tetragonal RuRh4Al5 (P4/mmm, no. 123)
functional: PET-MAD-S 1.6 (machine-learned potential)
second-order elastic constant C44: 116.7 GPa
ν_H: 0.236
polycrystalline longitudinal sound velocity: 6.423 km s⁻¹
transverse sound velocity v_t of the polycrystalline aggregate: 3.775 km s⁻¹
θ_D^el: 526.3 K

rhombohedral Hf2ZrTaCo8 (R3m, no. 160)
functional: DFT (r2SCAN)
average Hf Bader charge: 1.43 e
average Zr Bader charge: 1.45 e
average Ta Bader charge: 0.83 e
average Co Bader charge: -0.64 e

Li(N2H4)(BH4) (Cc)
functional: r²SCAN+rVV10
formation energy per atom: -0.3 eV/atom

Sc3MgO (Cm)
functional: DFT (r2SCAN)
relative change in magnetic moment per unit volumetric strain, (dM/M)/(dV/V): -0.49
K: 73.5 GPa

orthorhombic Ca3SbAs (Pmmn, no. 59)
functional: hybrid DFT (HSE06)
calculated smallest valence-to-conduction band separation at the same k-point: 1.24 eV
calculated fundamental gap including spin–orbit effects: 1.19 eV
calculated smallest direct gap including spin–orbit coupling (SOC): 1.19 eV

orthorhombic Sr2ZnSnS5 (Cmc2_1, no. 36)
functional: DFT (r2SCAN)
peak center of the strongest Raman line: 281 cm⁻¹
percent area of the most intense Raman band: 23
Raman scattering efficiency S of the strongest mode: 1500 ×10⁻⁹ per cm per sr
Raman efficiency summed over all modes: 6600 ×10⁻⁹ per cm per sr
average ion-clamped dielectric constant: 5.88

orthorhombic YF3, interstitial boron (B_i) diffusion, charge state +3
functional: RPA+ on HSE06's orbitals
remark: this method missed its lab check
barrier height for migration in the [0 1 0] direction: 1.31 eV

orthorhombic Cs3TaS2Se2 (Fmm2, no. 42), +1% biaxial strain in the (001) plane
functional: MACE-MPA-0 (machine-learned potential)
softest optical mode frequency at q = 0 (negative if unstable): 28.44 cm⁻¹